With r²SCAN, we obtain for CaTaNb2O8 (Cmmm) a D(E_F) with spin-orbit interaction of 0.03 per eV per atom and a binding energy per atom relative to free atoms (SOC included) of 6.77 eV per atom.
With r²SCAN, we obtain for Mo2 Ta5 (C2/m, No. 12) a D(E_F) with spin-orbit interaction of 0.88 per eV per atom.
With r²SCAN, we obtain for Al1 Cr1 Hf1 (Imma, No. 74) a D(E_F) with spin-orbit interaction of 0.83 per eV per atom and a binding energy per atom relative to free atoms (SOC included) of 4.64 eV per atom.
With r²SCAN+rVV10, we obtain for Ag1 In3 Se8 Sn2 (R3m, No. 160) a D(E_F) with spin-orbit interaction of 0.18 per eV per atom.
With r²SCAN, we obtain for Ba5LaPt4 (C2/m) a D(E_F) with spin-orbit interaction of 0.52 per eV per atom.
With r²SCAN, we obtain for Zr3TiTe4 (Pmn21) a D(E_F) with spin-orbit interaction of 0.30 per eV per atom.
With r²SCAN, we obtain for Ge4 Ir3 Pd1 Y2 (P-4m2, No. 115) a D(E_F) with spin-orbit interaction of 0.46 per eV per atom.
Calculations on Fe8 Hf3 Mo1 (R3m, No. 160) with r²SCAN yield a D(E_F) with spin-orbit interaction of 0.57 per eV per atom.